Within DFT-r2SCAN, Au₅La₄Ge₂ (P2/m, #10) is found to have a volume of the unit cell of 275.1 Å³, a number of atoms in the cell of 11 and a volume per atom of 25.01 Å³. Within DFT-PBEsol, PdCoFe₂ (Cmmm, #65) is found to have a volume of the unit cell (Z = 4) of 193.7 Å³. TaC (R3̄m, #166) was studied in DFT-r2SCAN, where its volume of the unit cell (hexagonal axes, 60 atoms) equals 666.0 Å³ and its volume per atom equals 11.10 Å³. PbSi7C8 (P-4m2) was studied in PET-OMAD-S+D3(BJ) (machine-learned potential), where its volume of the unit cell (Z = 1) equals 175.2 Å³. Ni₄La₃P₄O₂ (I4/mmm, #139) was studied in DFT-r2SCAN, where its volume of the unit cell (26 atoms) equals 424.8 Å³ and its volume per atom equals 16.34 Å³. Within DFT-r2SCAN, Mo6Fe11C5 (C2/m) is found to have a volume of the unit cell of 491.9 Å³, a number of atoms in the cell of 44 and a volume per atom of 11.18 Å³. Within DFT-r2SCAN, Hf₂As (I4/mmm, #139) is found to have a volume of the unit cell of 116.8 Å³, a number of atoms in the cell of 6 and a volume per atom of 19.47 Å³. MnYB (P4/nmm, #129) was studied in r2SCAN+rVV10, where its volume of the unit cell equals 99.42 Å³ and its number of formula units Z equals 2.